{"formula": "tetragonal BiYCaSrO6", "sg": "P-4n2", "xc": "DFT-r2SCAN", "mean Bader effective charge Q_B of Sr [e]": 1.64, "mean Bader effective charge Q_B of Ca [e]": 1.64, "mean Bader effective charge Q_B of Y [e]": 2.21, "mean Bader effective charge Q_B of Bi [e]": 2.63, "mean Bader effective charge Q_B of O [e]": -1.35}
{"formula": "Co5Mo3", "sg": "P4/mmm", "xc": "DFT-r2SCAN", "remark": "not the ground state; doubtful", "electronic density of states near the Fermi level (within about 0.2 eV) [states/eV per atom]": 0.785}
{"formula": "monoclinic Sn2LiSbTe4", "sg": "P2/m", "xc": "r2SCAN+rVV10", "minimum Li–Te interatomic distance [angstrom]": 2.99, "minimum Sb–Te interatomic distance [angstrom]": 3.06, "minimum Sn–Te interatomic distance [angstrom]": 3.10}
{"formula": "tetragonal CoSc2", "sg": "I4/mcm", "xc": "PET-OMat-S (machine-learned potential)", "remark": "without LO-TO splitting", "highest phonon wavenumber at q = 0 (without LO–TO splitting) [cm^-1]": 219}
{"formula": "rhombohedral GaMn2CeO6", "sg": "R3", "xc": "DFT-HSE06", "magnitude of the largest Mn magnetic moment within atomic spheres [μ_B]": 4.06, "magnitude of the largest Ce magnetic moment within atomic spheres [μ_B]": 0.92}
{"formula": "tetragonal GdBaSb", "sg": "P4/nmm", "xc": "DFT-r2SCAN", "compression modulus [GPa]": 37}
{"formula": "triclinic V2Bi3Br4", "sg": "P-1", "xc": "DFT-HSE06", "computed VBM–CBM gap [eV]": 1.05}
{"formula": "glassy B23Co60P17", "xc": "DFT-r2SCAN", "remark": "a learned potential made the glass", "ρ [g cm⁻³]": 7.430, "average coordination number Z": 11.0, "average bond length [angstrom]": 2.339, "ΔE_form [eV per atom]": -0.133}
{"formula": "amorphous As18S82", "xc": "r2SCAN+rVV10", "remark": "a learned potential made the glass; its conductivities tend to be high", "Cahill–Pohl κ_min at 300 K [W/(m·K)]": 0.31, "high-temperature k_min from the Cahill model [W/(m·K)]": 0.31, "longitudinal elastic wave speed [km/s]": 2.44, "shear-wave velocity V_S [km/s]": 1.30}
{"formula": "MnRuO4", "sg": "I41md", "xc": "r2SCAN+U", "inverse volume compressibility [GPa]": 201}
{"formula": "hexagonal AgScGe", "sg": "P-62m", "xc": "DFT-r2SCAN", "phonon free energy at 50 K [meV per atom]": 28, "phonon free energy at 100 K [meV per atom]": 24, "phonon free energy at 200 K [meV per atom]": 4, "phonon free energy at 298 K [meV per atom]": -27, "phonon free energy at 600 K [meV per atom]": -165, "phonon free energy at 1000 K [meV per atom]": -408}
{"formula": "hexagonal GaCuHf", "sg": "P63/mmc", "xc": "DFT-r2SCAN", "relative mass increase Δm/m_0 for the first S uptake step [%]": 8.6}
{"formula": "monoclinic Li2S5O16", "sg": "C2/c", "xc": "DFT-r2SCAN", "E above hull [meV per atom]": 0.0, "cohesive energy of the solid [eV per atom]": 4.19, "mass density [g cm⁻³]": 2.39}
{"formula": "tetragonal YScAs2O8", "sg": "I-4m2", "xc": "DFT-r2SCAN", "highest LO frequency of the IR-active modes [cm^-1]": 956}
{"formula": "orthorhombic Sn8MnY4", "sg": "Pmm2", "xc": "DFT-r2SCAN", "N(E_F) including spin-orbit coupling [per eV per atom]": 0.36}
{"formula": "2H-WSe2", "case": "Mo–vacancy defect pair (MoW–VW)", "xc": "DFT-HSE06", "remark": "shallow levels aren't counted", "highest charge state in which the defect is stable [e]": 0, "lowest charge at which the defect is stable [e]": -3}